With MACE-MPA-0 (machine-learned potential), we obtain for ordered InAl0.5Ga0.5Se3 (P1, no. 1) a unit cell volume of 289.3 Å³ and a number of atoms in the cell of 10.
With DFT-PBEsol, we obtain for Ge2 Hf1 Ir1 (P4/nmm, no. 129) a volume of the conventional unit cell (8 atoms) of 133.4 Å³ and a volume per atom of 16.68 Å³.
Calculations on Ga3 In1 Se4 (Cm, no. 8) with rev-vdW-DF2 yield a volume of the conventional unit cell of 418.8 Å³, a number of formula units Z of 2 and a volume per atom of 26.17 Å³.
With MACE-MPA-0 (machine-learned potential), we obtain for B1 In2 N1 P2 (Cm, no. 8) a unit-cell volume (Z = 2) of 207.9 Å³.
With DFT-r2SCAN, we obtain for TiVCo (Amm2) a conventional cell volume of 317.8 Å³ and a number of atoms in the cell of 24.
With DFT-PBEsol, we obtain for Cd2MgS3 (I4/mmm) a conventional cell volume of 228.9 Å³ and a number of formula units Z of 2.
With r2SCAN+U, we obtain for F6 In1 Sc1 (R-3, no. 148) a unit cell volume (hexagonal axes) of 365.5 Å³ and a number of atoms in the cell of 24.
With DFT-r2SCAN, we obtain for Au2 Ba1 O2 (I41/amd, no. 141) a unit cell volume of 383.0 Å³ and a number of formula units Z of 4.
Calculations on G-phase Ti6Ni7Al16 with DFT-r2SCAN yield a unit cell volume of 1616 Å³, a number of atoms in the cell of 116 and a volume per atom of 13.93 Å³.
Calculations on Cs2 H6 O6 Sn1 (R-3, no. 148) with r2SCAN+rVV10 yield a conventional cell volume (hexagonal axes) of 563.9 Å³, a number of formula units Z of 3 and a volume per atom of 12.53 Å³.
With r2SCAN+rVV10, we obtain for BPS4 (I222) a cell volume (12 atoms) of 260.4 Å³.
With DFT-r2SCAN, we obtain for P3 Sb1 (R3, no. 146) a volume of the conventional unit cell (hexagonal axes) of 277.3 Å³ and a number of formula units Z of 3.
Calculations on Ge1 N3 P1 (Amm2, no. 38) with MACE-MPA-0 (machine-learned potential) yield a unit cell volume (Z = 2) of 122.3 Å³ and a volume per atom of 12.23 Å³.
With PET-MAD-S 1.6 (machine-learned potential), we obtain for parascandolaite (potassium magnesium fluoride) a cell volume V of 62.82 Å³ and a number of formula units Z of 1.
With DFT-r2SCAN, we obtain for MgP2 (Pna21) a unit cell volume (12 atoms) of 277.3 Å³.
Calculations on Ti2InC MAX phase with PET-OMAD-S (machine-learned potential) yield a unit cell volume of 117.3 Å³ and a number of formula units Z of 2.
With DFT-PBEsol, we obtain for As1 Co5 Ga1 (P4/mmm, no. 123) (remark: doubtful: it relaxed to a cell whose proportions differ from the given one's by over 8%) a unit cell volume of 83.07 Å³ and a number of atoms in the cell of 7.
With DFT-r2SCAN, we obtain for G-phase Mn6Ni16Si7 a volume of the unit cell of 1347 Å³ and a number of formula units Z of 4.
With r2SCAN+rVV10, we obtain for Br8 Ca3 Sn1 (R-3m, no. 166) a cell volume (hexagonal axes, 36 atoms) of 1173 Å³ and a volume per atom of 32.57 Å³.
With DFT-PBE, we obtain for Ta5OsB4 (P4/mnc) a unit cell volume (Z = 2) of 246.0 Å³ and a volume per atom of 12.30 Å³.
With vdW-DF-cx, we obtain for As1 Ga1 Ru2 Sr1 (I4mm, no. 107) a unit-cell volume (10 atoms) of 190.6 Å³ and a volume per atom of 19.06 Å³.
With DFT-r2SCAN, we obtain for Ag1 Cu1 F11 Zr2 (Cmmm, no. 65) a unit-cell volume (30 atoms) of 455.4 Å³ and a volume per atom of 15.18 Å³.
With DFT (LDA), we obtain for Bi1 S3 Sb1 (Immm, no. 71) (remark: doubtful: it relaxed to a cell whose proportions differ from the given one's by over 8%) a cell volume V of 472.6 Å³ and a number of formula units Z of 4.
Calculations on gadolinium scandate (P3m1, no. 156) with SevenNet-0 (machine-learned potential) yield a cell volume V of 64.92 Å³ and a number of atoms in the cell of 5.